{"formula": "vacancy-ordered double perovskite TiCs2I6", "xc": "PET-MAD-S 1.6 (machine-learned potential)", "unit cell volume (Z = 4) [Å³]": 1548}
{"formula": "VRb2FrTe4", "sg": "I-42m", "xc": "r2SCAN", "volume of the conventional unit cell [Å³]": 721.4, "number of formula units Z": 2}
{"formula": "Mo7W", "sg": "R-3m", "xc": "r2SCAN", "unit cell volume (hexagonal axes) [Å³]": 752.6, "number of formula units Z": 6, "volume per atom [Å³]": 15.68}
{"formula": "Ti2P2As3Cl3", "sg": "Cm", "xc": "LDA", "unit cell volume (20 atoms) [Å³]": 395.1, "volume per atom [Å³]": 19.76}
{"formula": "AgSr2LiO4", "sg": "P4/mmm", "xc": "r2SCAN", "unit cell volume [Å³]": 110.7, "number of atoms in the cell": 8}
{"formula": "HfZrTi2O8", "sg": "P2", "xc": "PBEsol", "volume of the unit cell [Å³]": 152.0, "number of atoms in the cell": 12}
{"formula": "CoO8I2", "sg": "R-3", "xc": "rev-vdW-DF2", "conventional cell volume (hexagonal axes) [Å³]": 475.7, "number of formula units Z": 3}
{"formula": "TaCl3Br", "sg": "C2/m", "xc": "SevenNet-0+D3(BJ) (machine-learned potential)", "unit cell volume (20 atoms) [Å³]": 521.2}
{"formula": "Ba6S5", "sg": "C2/m", "xc": "SOGGA11", "unit-cell volume (Z = 2) [Å³]": 801.0}
{"formula": "Rb2ZrF6", "sg": "P-3m1", "xc": "r2SCANh", "cell volume (Z = 1) [Å³]": 154.5}
{"formula": "SrHg", "sg": "Pm-3m", "xc": "PBE", "volume of the unit cell (2 atoms) [Å³]": 64.82, "volume per atom [Å³]": 32.41}
{"formula": "Cr2SrKRbO8", "sg": "R3m", "xc": "r2SCAN", "unit cell volume (hexagonal axes, 39 atoms) [Å³]": 602.7}
{"formula": "Ti2MoHfN4", "sg": "Pmm2", "xc": "PBEsol", "unit cell volume [Å³]": 79.45, "number of formula units Z": 1, "volume per atom [Å³]": 9.931}
{"formula": "BiAuAg2Ca4", "sg": "R-3m", "xc": "vdW-DF-cx", "conventional cell volume (hexagonal axes) [Å³]": 604.6, "number of atoms in the cell": 24}
{"formula": "stishovite (SiO2)", "sg": "P42/mnm", "xc": "r2SCAN", "conventional cell volume (6 atoms) [Å³]": 46.75, "volume per atom [Å³]": 7.791}
{"formula": "Al2YLa5C2", "sg": "I4/mmm", "xc": "PBEsol", "conventional cell volume [Å³]": 526.5, "number of formula units Z": 2}
{"formula": "GaLa5Se8", "sg": "I-4", "xc": "r2SCAN+rVV10", "conventional cell volume [Å³]": 745.1, "number of formula units Z": 2}
{"formula": "NiCo7Ti4", "sg": "P2/m", "xc": "PBEsol", "cell volume (Z = 1) [Å³]": 141.2}
{"formula": "ZnAu6Mn", "sg": "Pcca", "xc": "r2SCAN", "conventional cell volume (Z = 8) [Å³]": 1075}
{"formula": "NbTaNa2O6", "sg": "R-3", "xc": "MS2", "cell volume V (hexagonal axes, 30 atoms) [Å³]": 358.3}
{"formula": "Ga3Mn6MgAs3", "sg": "P-6m2", "xc": "PBE", "conventional cell volume (Z = 1) [Å³]": 189.2}
{"formula": "PbZrBa2O6", "sg": "P4/mmm", "xc": "vdW-DF-cx", "unit cell volume [Å³]": 153.9, "number of formula units Z": 1}
{"formula": "AuCl", "sg": "P42/ncm", "xc": "vdW-DF-C09", "unit cell volume [Å³]": 187.9, "number of formula units Z": 4, "volume per atom [Å³]": 23.49}
{"formula": "Tl3LiK2Cl6", "sg": "C2/m", "xc": "r2SCAN+rVV10", "volume of the unit cell [Å³]": 681.8, "number of formula units Z": 2}